Co2FeHf2 (Immm, no. 71) by r²SCAN + spin-orbit coupling -> Fe orbital magnetic moment (spin quantization axis along b) 0.054 μ_B, Co orbital magnetic moment (spin quantization axis along b) 0.086 μ_B, orbital contribution to the Fe magnetic moment with spins oriented along the c axis 0.041 μ_B, orbital contribution to the Co magnetic moment with spins oriented along the c axis 0.057 μ_B
V2ZrF8 (C2/m, no. 12) by r²SCAN + spin-orbit coupling -> orbital moment μL of V for spins parallel to [0.24 0 1] -0.028 μ_B, V orbital magnetic moment (spin quantization axis along b) -0.027 μ_B
Ti4Mn3Ru (Pmmm) by r²SCAN + spin-orbit coupling -> orbital moment of Ru for a-axis magnetisation 0.009 μ_B
Pd12Ni3Fe (P4/mmm, no. 123) by r²SCAN + spin-orbit coupling -> orbital contribution to the Fe magnetic moment with spins oriented along the c axis 0.054 μ_B, orbital moment of Fe for a-axis magnetisation 0.053 μ_B
RuFeTaSc (P4mm, no. 99) by r²SCAN + spin-orbit coupling -> orbital contribution to the Sc magnetic moment with spins oriented along the c axis 0.001 μ_B, orbital contribution to the Ta magnetic moment with spins oriented along the c axis -0.007 μ_B, orbital contribution to the Fe magnetic moment with spins oriented along the c axis 0.018 μ_B, orbital contribution to the Ru magnetic moment with spins oriented along the c axis 0.005 μ_B, orbital moment of Sc for a-axis magnetisation -0.003 μ_B, orbital moment of Ta for a-axis magnetisation -0.012 μ_B
SrCo2Sb2 (I4/mmm) by r²SCAN + spin-orbit coupling -> orbital contribution to the Co magnetic moment with spins oriented along the c axis 0.057 μ_B, orbital moment of Co for a-axis magnetisation 0.055 μ_B
CrFe2Se4 (P-1, no. 2) by r²SCAN + spin-orbit coupling -> orbital moment μL of Fe for spins parallel to [0.28 1 0.34] 0.064 μ_B, orbital moment μL of Fe for spins parallel to [1 −0.69 0.73] 0.060 μ_B
GaCo2SrN (Cmcm, no. 63) by r²SCAN + spin-orbit coupling -> orbital moment of Co for a-axis magnetisation 0.069 μ_B
VNbO4 (P21/c, no. 14) by r²SCAN + spin-orbit coupling -> V orbital magnetic moment (spin quantization axis along b) -0.029 μ_B
AgNb3VS8 (R3m) by r²SCAN + spin-orbit coupling -> orbital contribution to the V magnetic moment with spins oriented along the c axis -0.011 μ_B, orbital moment of V for a-axis magnetisation -0.008 μ_B
IrPdSrO6 (P-31c, no. 163) by r²SCAN + spin-orbit coupling -> orbital contribution to the Pd magnetic moment with spins oriented along the c axis 0.010 μ_B, orbital magnetic moment of palladium with spins along [1 −1 0] 0.010 μ_B
MgCoRh2N (P4/mmm) by r²SCAN + spin-orbit coupling -> orbital contribution to the Co magnetic moment with spins oriented along the c axis 0.080 μ_B, orbital contribution to the N magnetic moment with spins oriented along the c axis -0.002 μ_B
FeCuRb2Cl6 (Fm-3m, no. 225) by r²SCAN + spin-orbit coupling -> orbital contribution to the Cu magnetic moment with spins oriented along the c axis 0.007 μ_B, orbital moment of Cu for a-axis magnetisation 0.001 μ_B
Fe14WGe (Cmmm, no. 65) by r²SCAN + spin-orbit coupling -> Ge orbital magnetic moment (spin quantization axis along b) 0.004 μ_B, orbital contribution to the Ge magnetic moment with spins oriented along the c axis -0.001 μ_B
PtCr2N (Pmmn, no. 59) by r²SCAN + spin-orbit coupling -> Pt orbital magnetic moment (spin quantization axis along b) 0.034 μ_B
Ni10ZrMg (Pmmm, no. 47) by r²SCAN + spin-orbit coupling -> orbital moment of Zr for a-axis magnetisation -0.004 μ_B
CrGa2La3O9 (P-3m1, no. 164) by r²SCAN + spin-orbit coupling -> orbital moment of Cr for a-axis magnetisation -0.023 μ_B
CrICl2 (C2/m, no. 12) by r²SCAN + spin-orbit coupling -> Cr orbital magnetic moment (spin quantization axis along b) 0.006 μ_B
SnZn2Rh4Ni (P4/mmm, no. 123) by r²SCAN + spin-orbit coupling -> orbital contribution to the Ni magnetic moment with spins oriented along the c axis 0.100 μ_B, orbital moment of Ni for a-axis magnetisation 0.096 μ_B
Zn2Fe3V2 (Cmmm, no. 65) by r²SCAN + spin-orbit coupling -> orbital contribution to the V magnetic moment with spins oriented along the c axis -0.022 μ_B, orbital moment of V for a-axis magnetisation -0.023 μ_B
NiAs-type TiSe by r²SCAN + spin-orbit coupling -> orbital contribution to the Ti magnetic moment with spins oriented along the c axis -0.022 μ_B
MnCuKCl6 (C2, no. 5) by r²SCAN + spin-orbit coupling -> orbital moment μL of Cu for spins parallel to [1 0 −0.09] 0.063 μ_B, orbital moment μL of Mn for spins parallel to [1 0 −0.09] -0.007 μ_B, Cu orbital magnetic moment (spin quantization axis along b) 0.025 μ_B, Mn orbital magnetic moment (spin quantization axis along b) 0.002 μ_B
BaCuO2 (Cmcm) by r²SCAN + spin-orbit coupling -> orbital moment μL of Cu for spins parallel to [1 0.01 0] 0.017 μ_B, orbital moment μL of O for spins parallel to [1 0.01 0] -0.001 μ_B, orbital contribution to the Cu magnetic moment with spins oriented along the c axis 0.035 μ_B, orbital contribution to the O magnetic moment with spins oriented along the c axis -0.002 μ_B
MnTeSe4 (C2/m, no. 12) by r²SCAN + spin-orbit coupling -> Mn orbital magnetic moment (spin quantization axis along b) 0.030 μ_B